Q: What does r²SCAN give for FeAg3 (Pm-3m) (remark: not the ground state)?
A: The unit cell volume is 65.56 Å³ and the number of formula units Z is 1.

Task: estimate the r²SCAN+rVV10 result for LaCI (No. 12).
Answer: unit cell volume (12 atoms) 340.6 Å³

Q: What does r²SCAN give for LaCuSb2O7Cl (No. 123)?
A: The unit cell volume (12 atoms) is 176.9 Å³.

Task: estimate the PBEsol result for MgLaCu2 (No. 166).
Answer: unit cell volume (hexagonal axes) 241.8 Å³ and number of formula units Z 3

Q: What does SevenNet-l3i5 (machine-learned potential) give for ordered Al0.25Ga0.75Te0.25Se0.25S0.5 (No. 1)?
A: The unit cell volume is 430.7 Å³, the number of atoms in the cell is 16 and the volume per atom is 26.92 Å³.

Q: What does PBE give for Be4TeO7 (No. 216)?
A: The unit cell volume is 449.3 Å³ and the number of formula units Z is 4.

Task: estimate the LDA result for MgCdSSe (P3m1).
Answer: unit cell volume (4 atoms) 97.73 Å³

Q: What does r²SCAN+rVV10 give for La2VTe5 (No. 2)?
A: The unit cell volume (32 atoms) is 952.3 Å³ and the volume per atom is 29.76 Å³.

Task: estimate the MACE-MPA-0 (machine-learned potential) result for Ni5Pd3Cu4Sn4 (No. 47).
Answer: unit cell volume 229.0 Å³ and number of formula units Z 1

Task: estimate the r²SCAN result for V6Ga2H (No. 139).
Answer: unit cell volume (18 atoms) 218.7 Å³

Q: What does r²SCAN give for AcB2P2O2N5 (Pmn21)?
A: The unit cell volume is 240.5 Å³ and the number of formula units Z is 2.

Task: estimate the r²SCAN result for Sn7Ge3O20 (No. 65).
Answer: unit cell volume 678.0 Å³, number of formula units Z 2 and volume per atom 11.30 Å³

Task: estimate the PBEsol result for ordered Ge0.875Si0.125 (No. 8).
Answer: unit cell volume (16 atoms) 358.8 Å³ and volume per atom 22.42 Å³

Task: estimate the r²SCAN+U result for CoRuO2(BO3) (No. 2).
Answer: unit cell volume (16 atoms) 153.9 Å³

Task: estimate the PBE result for Ge5Si7 (No. 156).
Answer: unit cell volume (Z = 1) 261.8 Å³

Q: What does SevenNet-l3i5 (machine-learned potential) give for Y5PtS4 (No. 139)?
A: The unit cell volume is 439.6 Å³ and the number of formula units Z is 2.

Task: estimate the HSE03+SOC result for Ta2NbN3 (No. 190).
Answer: unit cell volume 135.2 Å³ and number of formula units Z 2

Q: What does PET-OMat-S (machine-learned potential) give for cadmium selenide (No. 59)?
A: The unit cell volume (12 atoms) is 393.3 Å³ and the volume per atom is 32.78 Å³.

Task: estimate the HSE12s result for Ti3Au2NiGaAl2 (Amm2).
Answer: unit cell volume (18 atoms) 277.3 Å³

Q: What does PBEsol give for TiNbGeSi3 (No. 5)?
A: The unit cell volume is 173.7 Å³ and the number of formula units Z is 2.

Task: estimate the PET-OMat-S (machine-learned potential) result for Sr2CoPd3Ga4 (No. 115).
Answer: unit cell volume (10 atoms) 199.3 Å³ and volume per atom 19.93 Å³

Task: estimate the LAK result for cesium silver antimony iodide double perovskite.
Answer: unit cell volume (40 atoms) 1821 Å³

Task: estimate the SOGGA result for thallium antimony telluride (No. 12).
Answer: unit cell volume 253.8 Å³ and number of atoms in the cell 8

Q: What does r²SCAN+SOC give for Cr7Ge (No. 200)?
A: The unit cell volume is 93.22 Å³, the number of atoms in the cell is 8 and the volume per atom is 11.65 Å³.